When Al2VO4(PO4) (space group P3_221) is calculated with r²SCAN+U, the shear modulus of elasticity is 25 GPa and the Young's modulus E is 55 GPa.

We ran HSE06@PBE on CuAu-ordered GaAlAs2 (space group P-4m2) (-3.6% uniaxial strain along [001], other dimensions held) and found that its calculated Eg (direct) is 1.829 eV.

When Fr2PoI4Br2 (space group I4/mmm) is calculated with r²SCAN+rVV10, the volume per atom is 43 Å3/atom.

We ran r²SCAN+rVV10 on BaSiO2S (space group Pna2_1) and found that its magnetic moment per atom is 0.0 Bohr magnetons per atom.